DFT results

crystal	symmetry	system	functional	remark	result
CsMg4SbAs2	P4/mmm	-	r²SCAN+rVV10	-	Mg quadrupolar coupling constant C_Q (absolute value) 9.69 MHz; Mg NQR frequency ν_NQR (highest line) 2.87 MHz; electric field gradient V_zz at Sb 6.32 ×10²¹ V/m²; electric field gradient asymmetry η at the antimony nucleus 0.00; Sb quadrupolar coupling constant C_Q (absolute value) 83.0 MHz; Sb NQR frequency ν_NQR (highest line) 24.9 MHz
C₆H₁₈Cr₂N₁₂	R3̄, no. 148	+1.6% uniaxial strain along [1-100], other dimensions held	r²SCAN+rVV10	doubtful	harmonic mean of the directional hole effective masses 7.296 m_0
CuGaSe₂(110) (I4̄2d)/InGaP₂(100) (P4̄m2) [zincblende (110)] heterostructure	-	-	HSE06	not checked against measurements	valence band offset (CuGaSe₂ relative to InGaP₂) 0.13 eV; conduction band offset (CuGaSe₂ relative to InGaP₂) -0.29 eV
MgTi₃Ir₄	R3̄m, no. 166	-	r2SCAN	-	interband contribution to ε_2 at 3 eV 24; interband contribution to ε_2 at 5 eV 14
Cu₂ZnSiTe₃S (110)	Cm, no. 8	terminated by a half-occupied layer of Zn, with Te beneath	r2SCAN	-	mean surface excess energy per unit area 0.38 J/m²; mean tensile surface stress τ (in-plane average) 0.5 N/m
NiTeF2	P2/c	-	r²SCAN+rVV10	-	Ni magnetic moment 1.72 Bohr magnetons; F magnetic moment 0.11 Bohr magnetons
ZrVAl	Imma	-	r²SCAN + spin-orbit coupling	-	spin part of the magnetisation 0.07 T
La₆MoO₁₂	R3̄, no. 148	Oᵢ	r²SCAN with HSE06 band edges	-	ZPL energy for hole capture by the -1 charge state 2.16 eV; relaxation energy E_rel (hole capture, initial charge -1) 2.08 eV